Q: What does r2SCAN give for Gd2S3-type scandium oxide?
A: The 44 component of the elastic stiffness tensor in Voigt notation is 68.8 GPa, the 55 component of the elastic stiffness tensor in Voigt notation is 101 GPa and the 66 component of the elastic stiffness tensor in Voigt notation is 75.0 GPa.

Q: What does r2SCAN give for Al4RhZn [I41/amd, No. 141]?
A: The EFG tensor eigenvalue V_zz for Al is -1.69 ×10²¹ V/m², the Al-site field-gradient asymmetry parameter is 0.88, the abs(C_Q) for Al is 6.00 MHz and the highest zero-field quadrupole resonance frequency of the Al nuclei is 1.62 MHz.